Calculated properties

r2SCAN predicts that Mg2ZnGa8 (space group P4/mmm) has a reflectivity (450 nm) of 86 %, a reflectivity (550 nm) of 85 %, a reflectivity (633 nm) of 85 % and a reflectivity (650 nm) of 85 %.